PBE run on BaCa in Pm-3m finished: conventional cell volume = 105.4 Å³, number of formula units Z = 1, volume per atom = 52.72 Å³
MACE-MPA-0+D3(BJ) (machine-learned potential) run on KZn4P3 in R-3m, rhombohedral finished: conventional cell volume (hexagonal axes, Z = 3) = 467.6 Å³
PBE run on Cs2CuAlCl6 in C2, monoclinic finished: conventional cell volume (Z = 2) = 834.8 Å³, volume per atom = 41.74 Å³
SevenNet-l3i5 (machine-learned potential) run on Nb5W4Co in P4/mmm, tetragonal finished: conventional cell volume = 167.0 Å³, number of formula units Z = 1, volume per atom = 16.70 Å³
PBEsol run on Zr2InC MAX phase in P63/mmc finished: conventional cell volume = 143.5 Å³, number of atoms in the cell = 8
r2SCAN run on Co2TaAl in Fm-3m finished: conventional cell volume (16 atoms) = 207.2 Å³
r2SCANh run on LiMnP in R-3m finished: conventional cell volume (hexagonal axes) = 301.7 Å³, number of atoms in the cell = 18
PBEsol run on BiFeO3 in Pm-3m, cubic finished: conventional cell volume = 54.87 Å³, number of atoms in the cell = 5, volume per atom = 10.97 Å³
r2SCAN run on CoNi2Zn in P4/mmm finished: conventional cell volume (4 atoms) = 44.52 Å³, volume per atom = 11.13 Å³
PBEsol run on Pt2GeSi in P4/mmm, tetragonal finished: conventional cell volume = 59.32 Å³, number of formula units Z = 1, volume per atom = 14.83 Å³
LDA run on ordered Mg0.5Zn0.5O in Cm, monoclinic finished: conventional cell volume = 183.3 Å³, number of atoms in the cell = 16, volume per atom = 11.46 Å³
r2SCAN+rVV10 run on AgZn2InPo4 in I-42m, tetragonal finished: conventional cell volume (Z = 2) = 541.0 Å³
WC run on B2 PdCu in Pm-3m finished: conventional cell volume (Z = 1) = 26.10 Å³
PBEsol+D3 run on CdSiP2 in I-42d finished: conventional cell volume = 328.1 Å³, number of formula units Z = 4
r2SCAN run on Cu4InBi in P-6m2, hexagonal finished: conventional cell volume = 99.99 Å³, number of atoms in the cell = 6
PET-OMAD-S (machine-learned potential) run on SnGeS2 in Cm, monoclinic finished: conventional cell volume = 172.2 Å³, number of formula units Z = 2
HSE06 run on AlHfO2N in Pnma, orthorhombic finished: conventional cell volume = 195.0 Å³, number of formula units Z = 4, volume per atom = 9.750 Å³
rev-vdW-DF2 run on HfSn15H64 in P1, triclinic finished: conventional cell volume (Z = 1) = 1248 Å³, volume per atom = 15.60 Å³
r2SCAN run on Mg3Se2Te in Imm2, orthorhombic finished: conventional cell volume (Z = 2) = 343.1 Å³
r2SCAN run on Cs2PbF2Br2Cl2 in Fmmm, orthorhombic finished: conventional cell volume (36 atoms) = 1142 Å³
r2SCAN run on Li2CuAu3Sn2 in P3m1 finished: conventional cell volume (8 atoms) = 144.0 Å³, volume per atom = 18.00 Å³
AM05 run on CaO2 in Immm finished: conventional cell volume = 76.29 Å³, number of formula units Z = 2
revTPSS run on Pd5Tl3 in Pmma, orthorhombic finished: conventional cell volume = 574.4 Å³, number of atoms in the cell = 32, volume per atom = 17.95 Å³
SevenNet-l3i5 (machine-learned potential) run on Hf3Mn2Ag in P4/mmm finished: conventional cell volume (Z = 1) = 103.5 Å³, volume per atom = 17.24 Å³